Compound & Space group & Theory & Result \\
\hline
trigonal In1 Li1 S2 & P3m1 & SOGGA & cell volume 79.59 Å³; number of atoms in the cell 4 \\
tetragonal Al1 Ca1 Y1 Zn1 & P4mm & DFT (LDA) & unit cell volume (4 atoms) 89.41 Å³ \\
orthorhombic In1 Se3 Y1 & Pnma & DFT (LDA) & volume of the conventional unit cell 477.1 Å³; number of atoms in the cell 20 \\
tetragonal ordered Cs$_{0.5}$K$_{0.5}$Si & I4$_{1}$/acd & DFT-r2SCAN & unit cell volume 2207 Å³; number of atoms in the cell 64 \\
2H-AuAlO$_{2}$ & - & DFT-r2SCAN & unit-cell volume 89.01 Å³; number of formula units Z 2 \\
orthorhombic N5 Nb1 Ti4 & Immm & vdW-DF2 & cell volume 210.2 Å³; number of formula units Z 2 \\
tetragonal Mo1 Ni1 Ti2 & P4/mmm & WC & cell volume 57.39 Å³; number of formula units Z 1; volume per atom 14.35 Å³ \\
tetragonal Al1 Co8 & I4/mmm & DFT-PBEsol & unit cell volume 191.4 Å³; number of atoms in the cell 18 \\
CaPd3Ti4O12 & Im-3 & DFT-r2SCAN & unit cell volume (40 atoms) 420.8 Å³; volume per atom 10.52 Å³ \\
Sr3BiBr3 & Pm-3m & DFT-r2SCAN & unit cell volume (Z = 1) 271.7 Å³ \\
Eu3Bi4S9 & Pnma & r2SCAN+rVV10 & cell volume V 1609 Å³; number of formula units Z 4 \\
rhombohedral Ge1 Se2 Sn1 & R$\bar{3}$m & mBEEF & volume of the unit cell (hexagonal axes) 588.6 Å³; number of formula units Z 6 \\
Tl2Ag2US4 & C2/m & DFT-r2SCAN & cell volume V 442.3 Å³; number of atoms in the cell 18; volume per atom 24.57 Å³ \\
orthorhombic Ag2 Ba1 S3 Se1 Si1 & Cmm2 & DFT-PBEsol & cell volume V (Z = 4) 733.0 Å³ \\
CaMn2O4 & Pbcm & rev-vdW-DF2 & unit cell volume 303.5 Å³; number of formula units Z 4 \\
orthorhombic Cu1 Hf2 N4 Y1 & Cmcm & WC & volume of the unit cell 379.6 Å³; number of atoms in the cell 32; volume per atom 11.86 Å³ \\
cubic Ge1 La2 Mn1 O6 & Pn$\bar{3}$ & r2SCAN+U & cell volume 492.0 Å³; number of formula units Z 4; volume per atom 12.30 Å³ \\
trigonal I4 N4 O2 Zr5 & P$\bar{3}$m1 & r2SCAN+rVV10 & unit cell volume 284.4 Å³; number of atoms in the cell 15 \\
tetragonal ordered Sc$_{0.6}$Ga$_{0.4}$N & I4/mmm & DFT-r2SCAN & unit-cell volume (20 atoms) 214.1 Å³ \\
monoclinic As2 Ba1 Ca3 N2 Zn2 & Pm & PET-OMat-S (machine-learned potential) & unit cell volume 219.0 Å³; number of formula units Z 1; volume per atom 21.90 Å³ \\
tetragonal Co9 Ga1 Sc2 & P4/mmm & DFT-r2SCAN & unit cell volume 148.7 Å³; number of atoms in the cell 12 \\
α-Ag$_{3}$VO$_{4}$ & - & r2SCAN+D4 & cell volume 454.1 Å³; number of atoms in the cell 32 \\
tetragonal Ge3 Si1 & P$\bar{4}$m2 & Tersoff (force field) & unit cell volume 87.73 Å³; number of formula units Z 1; volume per atom 21.93 Å³ \\
rhombohedral Hg1 S3 Zn2 & R3m & PET-OMat-S+D3(BJ) (machine-learned potential) & cell volume (hexagonal axes, Z = 3) 386.1 Å³ \\
orthorhombic Cd1 Cs2 Sn1 & Cmcm & r2SCAN+rVV10 & cell volume (16 atoms) 718.6 Å³; volume per atom 44.91 Å³ \\
monoclinic Hf1 N7 Ti6 & C2/m & SevenNet-0 (machine-learned potential) & volume of the unit cell 278.3 Å³; number of atoms in the cell 28 \\
LiMnTe2 & I-42d & DFT-r2SCAN & unit cell volume 487.5 Å³; number of formula units Z 4; volume per atom 30.47 Å³ \\
tetragonal Na2 O7 Ra1 U2 & I4/mmm & r2SCAN+U & unit-cell volume 385.0 Å³; number of atoms in the cell 24 \\
cubic Ni3 Sb4 U3 & I$\bar{4}$3d & r2SCAN+rVV10 & volume of the unit cell (Z = 4) 828.0 Å³ \\
orthorhombic As4 B1 Ga4 P1 & Imm2 & BLYP & unit cell volume (Z = 2) 451.2 Å³ \\
rhombohedral B2 P1 Sb1 & R3m & MS-PBEl & cell volume (hexagonal axes, 12 atoms) 179.2 Å³ \\
monoclinic O5 V1 Zn3 & P2$_{1}$ & r2SCAN+U & volume of the conventional unit cell (36 atoms) 469.8 Å³ \\